Simulation summary

Bi2S5Sn (#12) by r²SCAN+rVV10 => heat of formation -0.42 eV atom⁻¹
CaCo2Fe6O24Sr7 (#38) by r²SCAN+U => distance between the nearest iron and oxygen atoms 1.90 Å, distance between the nearest cobalt and oxygen atoms 1.91 Å, distance between the nearest calcium and oxygen atoms 2.62 Å, distance between the nearest strontium and oxygen atoms 2.63 Å
Ag3AuS2 (#155) by HSE06 => high-frequency dielectric constant 6.51, index of refraction (n) 2.55, double refraction 0.125, sub-bandgap reflectance 0.191, electronic polarisability 22.0 Å³ per formula unit
Ta (#229), spin polarisation off by r2SCAN => heat of formation 0.00 eV atom⁻¹
amorphous HfO2 with a crystalline Nb3VN4 metal gate by r2SCAN (remark: a learned potential made the glass) => metal work function after separation from the dielectric 3.022 eV, unrelaxed interfacial separation energy per unit area 1.863 J/m²
LiSmSn2 (#63) by r2SCAN => unscreened intraband plasma energy 3.38 eV, unscreened plasma energy (minimum over polarisation directions) 1.95 eV, energy of the lowest-lying plasmon 13.45 eV, solar absorptance αs (opaque) 44 %, luminous transmittance of a 10 nm thick film 26 %, width of the photon-energy range with hyperbolic dispersion 0.00 eV
InNd2Ni2 (#127) by r2SCAN => shear modulus 32.7 GPa, E 85.9 GPa, Poisson's ratio 0.31, volumetric mass density 8.04 g/cc, incompressibility K 76.8 GPa, elastic anisotropy index Aᵁ 0.57
CuPtTeO6 (C2/c) by r2SCAN => total magnetic moment per atom 0.00 μB per atom
NpHCl5 (C2/c) by r²SCAN+rVV10 => hull distance 56 meV/atom, cohesion energy 3.66 eV atom⁻¹, volumetric mass density 3.79 g/cc, E_form (SOC) -1.682 eV atom⁻¹
Ca2TiO4 (I4/mmm) by r2SCAN => hull distance 43 meV/atom, cohesion energy 6.23 eV atom⁻¹, volumetric mass density 3.68 g/cc
S2Sc2Te (#71), electrons as charge carriers by HSE06 + spin-orbit coupling => thermopower S with 1e+18 carriers/cm³ at 900 K -662 μV K⁻¹, thermopower S with 1e+19 carriers/cm³ at 900 K -465 μV K⁻¹, thermopower S with 1e+20 carriers/cm³ at 900 K -274 μV K⁻¹, thermopower S with 1e+21 carriers/cm³ at 900 K -121 μV K⁻¹
Sr2Cu2ZrS5 (C2/m), (010) surface, ending in Sr2Cu2ZrS5 over Sr2Cu2ZrS5, from the bulk band edges by r2SCAN => surface electron affinity (EA) 3.87 eV
Br2LiNa (#122) by r²SCAN+rVV10 shifted to the HSE06 gap => direct-transition absorption onset at α = 1 × 10⁴ cm⁻¹ 5.69 eV, calculated onset energy in excess of the band gap Eg 0.05 eV, direct-transition absorption onset at α = 10 × 10⁴ cm⁻¹ 6.28 eV, linear absorption coefficient (direct transitions, 589 nm) 0.00 per μm, limiting efficiency of a 0.5-micrometre-thick solar cell based on the direct absorption spectrum 0.0 %
Ti2MnCo5B2 (P4/mbm) by r2SCAN => modulus of the manganese nuclear quadrupole coupling e²Qq/h 15.7 MHz, frequency of the uppermost Mn NQR line 4.70 MHz, EFG Vzz (B) -0.30 ×10²¹ V/m², EFG asymmetry parameter η at the B site 0.46, modulus of the boron nuclear quadrupole coupling e²Qq/h 0.299 MHz, frequency of the uppermost B NQR line 0.155 MHz
Be3Ga2Nb3 (#63), (001)-oriented surface by r2SCAN (remark: on (001), with the saddle 0.66 eV below the gas) => dissociative adsorption barrier of gas-phase H2O (r2SCAN) 0.00 eV
MnN2Sc (#12) by r2SCAN (remark: elastically unstable) => elastic stiffness constant C11 501 GPa, elastic stiffness constant C12 98.5 GPa, elastic stiffness constant C13 124 GPa, elastic stiffness constant C22 391 GPa, elastic stiffness constant C23 85.7 GPa, elastic stiffness constant C33 401 GPa